| compound | space group | theory | remark | result |
|---|---|---|---|---|
| trigonal SiO₂(101̄0) on top of Fe₂O₃(011̄2) | - | r2SCAN+rVV10 | - | closest atomic contact across the interface 1.63 Å |
| InGa3Al2Te6 | Cm | r2SCAN+D3(BJ) | doubtful | conduction-band effective mass 0.26 m0 |